Computed values

## O$_2$Ti [P4$_2$/nmc]
PET-OMAD-S+D3(BJ) (machine-learned potential) results
unit cell volume (Z = 2): 56.40 Å³

## Zn4SO3 [P-43m]
SevenNet-0 (machine-learned potential) results
cell volume V: 112.9 Å³
number of atoms in the cell: 8

## Cd$_7$Hg$_{16}$Mg$_8$PbS$_{32}$ [I$\bar{4}$2m]
HSEsol results
cell volume V (128 atoms): 3130 Å³

## YTiPt [P4/nmm]
AM05 results
unit cell volume (Z = 2): 125.6 Å³
volume per atom: 20.93 Å³

## IOTl$_3$ [Pm$\bar{3}$m]
DFT (LDA) results
volume of the conventional unit cell (5 atoms): 138.0 Å³

## Na3PmTb2Te6 [C2/m]
r2SCAN+rVV10 results
cell volume V: 758.2 Å³
number of formula units Z: 2

## Rb2AgAs7 [R3]
HSEsol results
volume of the conventional unit cell (hexagonal axes): 959.4 Å³
number of formula units Z: 3

## Ir4Ru5Ni [P4/mmm]
SevenNet-0 (machine-learned potential) results
unit-cell volume (10 atoms): 137.7 Å³
volume per atom: 13.77 Å³

## MgZn2SSe2 [P3m1]
DFT-PBEsol results
unit cell volume: 134.7 Å³
number of atoms in the cell: 6

## NbPd$_3$ [Pmmn]
DFT-PBEsol results
cell volume: 119.7 Å³
number of formula units Z: 2
volume per atom: 14.96 Å³

## ZrMoSi2 [R-3m]
PET-MAD-S 1.6 (machine-learned potential) results
unit cell volume (hexagonal axes): 208.2 Å³
number of formula units Z: 3

## AsKMn [P4/nmm]
DFT-PBE results
unit cell volume (6 atoms): 148.3 Å³
volume per atom: 24.72 Å³

## Bi$_2$GeI$_2$ [R$\bar{3}$m]
rev-vdW-DF2 results
unit cell volume (hexagonal axes, 15 atoms): 553.8 Å³

## LaSnTe$_3$ [P$\bar{3}$1m]
rev-vdW-DF2 results
conventional cell volume: 379.4 Å³
number of formula units Z: 2
volume per atom: 37.94 Å³

## CoO$_6$Sr$_3$ [C2/m]
SevenNet-0 (machine-learned potential) results
unit cell volume (20 atoms): 285.2 Å³

## half-Heusler NiSnTi [F$\bar{4}$3m]
PBE0 results
volume of the unit cell (Z = 4): 203.4 Å³
volume per atom: 16.95 Å³